Calculated properties

Within HSE06+D3(BJ), MgBi₂Te₄ in No. 166 (remark: doubtful) is found to have an electron effective mass of 0.19 electron masses.

Y₁₁Mg₉Zn₄ in No. 65 was studied in DFT-r2SCAN, where its mean Bader basin volume (Y) equals 21.8 Å³, its mean Bader basin volume (Mg) equals 25.7 Å³ and its mean Bader basin volume (Zn) equals 37.3 Å³.